{"compound": "triclinic NdNaP2S6", "space_group": "P-1, no. 2", "method": "r2SCAN shifted to the HSE06 gap", "RI at 589 nm (vibration direction 46° from b)": 2.26, "n (λ = 589 nm, E at 36° to a)": 2.35, "refractive index n for 589 nm light polarised at 36° to the c axis": 2.47}
{"compound": "orthorhombic CuYCaTe2Se", "space_group": "Cmcm, no. 63", "method": "r2SCAN+rVV10 shifted to the HSE06 gap", "a-axis refractive index at 589 nm": 3.39, "real part of the refractive index for E ∥ b at 589 nm": 3.46, "RI at 589 nm (along c)": 3.26}
{"compound": "rhombohedral Ta2Ba3S8", "space_group": "R-3m, no. 166", "method": "r2SCAN+rVV10 shifted to the HSE06 gap", "refractive index at 589 nm (E ⊥ c)": 2.54, "RI at 589 nm (along c)": 2.51}
{"compound": "triclinic PbHCl3", "space_group": "P-1, no. 2", "method": "r2SCAN+rVV10 shifted to the HSE06 gap", "refractive index n for 589 nm light polarised at 34° to the c axis": 1.89, "n (λ = 589 nm, E at 39° to a)": 1.96, "RI at 589 nm (vibration direction 30° from b)": 2.03}